DFT results

r2SCAN+rVV10 run on InSnBF6 [C2] (remark: has imaginary modes) finished: most imaginary phonon frequency = -31 cm-1, highest phonon frequency = 1130 cm-1, highest longitudinal phonon frequency at gamma = 1128 cm-1